Formula	Symmetry	Case	Method	Remark	Result	measured
NaCeTiO4	P4/nmm	-	r2SCAN+U	-	mean electron effective mass 1.00 electron masses	-
Ag3SbSe3	P21/c, monoclinic	-	r2SCAN meta-GGA	-	computed band gap 1.32 eV	-
Fr2Ga2Sb2O	C2/m, monoclinic	-	r2SCAN+D3(BJ)	doubtful	static dielectric constant 13.0	-
AgMo2O7	P-1, triclinic	-	r2SCAN+U	-	formation energy -1.53 eV per atom	-
orthorhombic-I hafnia	Pbca, orthorhombic	neutral point defect V(O), Wyckoff 8c, x = 0.0, y = 0.02, z = 0.74, oxygen-rich	r2SCAN meta-GGA	-	unrelaxed formation energy 6.66 eV; change of net moment 0.0 μB	-
Mg3V2O8 (magnesium orthovanadate)	Cmce, orthorhombic	-	r2SCAN+U	-	computed band gap 3.74 eV	optical gap 3.85 eV (fundamental absorption boundary, optical absorption)
HfZrSi2O8	I-4, tetragonal	+2.4% isotropic strain within the (001) plane	PET-OMat-S (machine-learned potential)	-	volume 10.2 Å³ per atom	-
C14H18MgO6	P21/c	-	r2SCAN+rVV10	-	electrons per atom (filled shells, H 1s) 0.6; band centre from the valence band top (filled shells, H 1s) -4.87 eV; electrons per atom (filled shells, C 2p) 2.7; band centre from the valence band top (filled shells, C 2p) -5.02 eV; electrons per atom (filled shells, O 2p) 4.7; band centre from the valence band top (filled shells, O 2p) -3.57 eV	-
zinc blende gallium(III) phosphide	F-43m, cubic	S(P)-O(P) associate	HSE06 hybrid DFT	shallow levels aren't counted	highest stable charge 2 e	-
β-Ga1.25Al0.75O3–β-Ga1.5Al0.5O3 heterointerface grown on β-Ga2O3(−201)	-	-	a dielectric-dependent hybrid + spin-orbit coupling	-	electron barrier from the first layer into the second -0.236 eV; computed first layer's gap 5.731 eV; computed second layer's gap 5.409 eV	-
CaMg2Rh2	P4/mbm, tetragonal	-	r2SCAN meta-GGA	-	width of hyperbolic range 0.00 eV; mean interband ε2 from 800 to 2500 nm 36	-
CaCuO2	P21/m	at 4 GPa	DFT-LDA	-	density of states within about 0.2 eV of the Fermi level 0.253 states/eV per atom	-
C12H13Br2OP	Cc	-	r2SCAN+rVV10	-	energy above hull 165 meV/atom; cohesive energy 4.69 eV/atom; density 1.91 g/cm³	-
ScAs3O9	Cc, monoclinic	-	r2SCAN meta-GGA	-	refractive indices for light polarised (at θ = 20° from z and φ = 0° from x) 1.720; refractive indices for light polarised (along b) 1.735; refractive indices for light polarised (at θ = 70° from z and φ = 180° from x) 1.750	-
MgZrPt4Ga2	Amm2	+1% biaxial strain in the (001) plane	DFT (PBEsol)	-	computed band gap 0.00 eV	-
TlIr(PO4)2	C2/m	-	r2SCAN meta-GGA	-	mean electron effective mass 4.00 electron masses	-